DFT results

r2SCAN+rVV10 run on C9H12O3S (P21) finished: bulk over shear modulus = 2.01, longitudinal sound speed = 3.89 km/s, transverse sound speed = 2.12 km/s, mean sound speed = 2.37 km/s, Debye temperature = 337 K, minimum lattice thermal conductivity = 1.0 W/(m K)
PBEsol+SOC run on WCo2 (Immm) finished: calculated band gap = 0.0 eV
HSE12s run on CsRb3TlBr5 (P1) finished: volume = 43 Å³/atom
r2SCAN run on Nb4RhPt3 (C2/m) finished: plasma frequency = 6.36 eV, rms Fermi velocity = 6.51 ×10⁵ m/s, resistivity times mean free path = 8.33 ×10⁻¹⁶ Ω m², lowest plasma frequency = 5.73 eV, highest plasma frequency = 6.75 eV, resistivity times mean free path along best axis = 7.34 ×10⁻¹⁶ Ω m²
r2SCAN with HSE06 band edges run on Cu2CdSnSe3S (Cm), Al at the Sn position finished: transition level above valence band (0/-1) = 0.04 eV, transition level below conduction band (0/-1) = 0.70 eV
r2SCAN+rVV10 run on Ba2Ag (I4/mmm) finished: calculated band gap = 0.0 eV
PET-OMAD-S (machine-learned potential) run on Cu4ZnHgSn2Se6Te2 (Cm), uniaxial strain ε = -1.5% along [010] finished: volume = 25 Å³/atom
r2SCAN+rVV10 run on C16H14N2OS (P21) finished: field gradient Vzz (O) = -18.0 ×10²¹ V/m², field gradient's asymmetry (O) = 0.39, quadrupole coupling size (O) = 11.2 MHz, highest NQR line (O) = 3.26 MHz, field gradient Vzz (S) = -21.9 ×10²¹ V/m², field gradient's asymmetry (S) = 0.78